Computed values

rhombohedral Sc5P4Sb (R-3m) by SevenNet-l3i5 (machine-learned potential) => cell volume V (hexagonal axes) 597.8 Å³, number of formula units Z 3
orthorhombic cadmium zinc cobalt fluoride (CdZnCo2F8) (Cmmm) by r2SCAN+U => cell volume V 299.8 Å³, number of formula units Z 2
monoclinic gold tin antimonide (Au4SnSb) (C2/m) by DFT-r2SCAN => cell volume V 254.6 Å³, number of formula units Z 2
CaY4Si3O13 (P63) by DFT-r2SCAN => cell volume V (42 atoms) 513.7 Å³, volume per atom 12.23 Å³
trigonal cadmium zinc sulfide (CdZn2S3) (P31m) by DFT-r2SCAN => cell volume V (Z = 2) 256.8 Å³
orthorhombic Pd-Rh-Co compound PdRh3Co6 (Amm2) by PET-OMat-S (machine-learned potential) => cell volume V (20 atoms) 247.8 Å³
monoclinic Sc8Se6Te3S3 (P2/m) by r2SCAN+D3(BJ) => cell volume V 502.2 Å³, number of formula units Z 1
rhombohedral yttrium indium iridium oxide (Y3InIr4O14) (R-3m) by DFT-HSE06 => cell volume V (hexagonal axes, Z = 3) 766.5 Å³, volume per atom 11.61 Å³